Nb₆PtAu [#200] | r2SCAN+rVV10 | unit-cell volume (Z = 1) 141.1 Å³ | volume per atom 17.64 Å³
cubic ReO₃ | optB88-vdW | unit cell volume 53.20 Å³ | number of atoms in the cell 4 | volume per atom 13.30 Å³
V2Al [Cmcm] | GAM | volume of the unit cell 167.1 Å³ | number of formula units Z 4
SrBaAsCl [R3m] | PET-OMat-S (machine-learned potential) | unit-cell volume (hexagonal axes) 418.3 Å³ | number of formula units Z 3
C₁₄H₁₀F₃NO [#2] | r2SCAN+rVV10 | cell volume V 534.8 Å³ | number of atoms in the cell 58
VGaRu₂ [#123] | r2SCAN-L | volume of the unit cell 54.17 Å³ | number of formula units Z 1
MgCd₂O₃ [#164] | r²SCAN | volume of the conventional unit cell 71.27 Å³ | number of formula units Z 1
Pd₂Zn₅ [#127] | r²SCAN | volume of the conventional unit cell 208.9 Å³ | number of formula units Z 2
In₄As₂PSb [#82] | GGA-PBEsol | volume of the conventional unit cell 463.1 Å³ | number of formula units Z 2 | volume per atom 28.94 Å³
CaF₂ [#225] | PET-OMAD-S (machine-learned potential) | unit cell volume (12 atoms) 159.1 Å³
Mo₃As₂O₁₂ [#14] | HSE | unit-cell volume (68 atoms) 1061 Å³
VO₂F [#62] | r2SCAN+rVV10 | cell volume 187.8 Å³ | number of formula units Z 4